First-principles data

## UAsS (space group P4/nmm, no. 129)
PBEsol results
unit cell volume (6 atoms): 114.5 Å³
volume per atom: 19.08 Å³

## GdFe$_{4}$Zn$_{4}$Al$_{4}$ (space group I4/mmm, no. 139)
PBE+U results
volume of the unit cell: 384.0 Å³
number of formula units Z: 2
volume per atom: 14.77 Å³

## Pt3Ni4 (space group C2/m)
PBE results
volume of the conventional unit cell: 184.5 Å³
number of atoms in the cell: 14

## lonsdaleite (C) (space group P63/mmc)
PET-OMAD-S (machine-learned potential) results
volume of the unit cell: 22.56 Å³
number of atoms in the cell: 4

## BaSrTi$_{2}$O$_{6}$ (space group Fm-3m, no. 225)
LDA results
unit cell volume: 477.9 Å³
number of atoms in the cell: 40

## C$_{5}$H$_{8}$N$_{6}$O (space group P-1, no. 2)
r2SCAN+rVV10 results
unit cell volume: 340.8 Å³
number of atoms in the cell: 40

## FeNiSi$_{4}$ (space group R-3m, no. 166)
PBE results
unit cell volume (hexagonal axes): 235.4 Å³
number of formula units Z: 3
volume per atom: 13.08 Å³

## ZrMoN$_{2}$ (space group P4/mmm, no. 123)
PBEsol results
conventional cell volume: 43.31 Å³
number of formula units Z: 1